- ZnIrRhSc in F-43m, #216: r2SCAN meta-GGA density of electronic states at εF 0.45 per eV per atom
- Au3Pd4Zr2 in C2/m, #12: r2SCAN meta-GGA density of electronic states at εF 0.42 per eV per atom
- GaIn5Sr in P4/mmm, #123: r2SCAN meta-GGA density of electronic states at εF 0.37 per eV per atom
- Sc2Ni2Si3 in Cmcm: r2SCAN meta-GGA density of electronic states at εF 0.43 per eV per atom
- ordered W0.5Mo0.5 in Fd-3m, #227: r2SCAN meta-GGA density of electronic states at εF 0.51 per eV per atom
- Rh2AuSe4 in Fd-3m, #227: r2SCAN meta-GGA density of electronic states at εF 0.62 per eV per atom
- SnPd2Ca in Pmmn, #59: r2SCAN meta-GGA density of electronic states at εF 0.38 per eV per atom
- AuRhHf4 in P4/mmm, #123: r2SCAN meta-GGA density of electronic states at εF 0.50 per eV per atom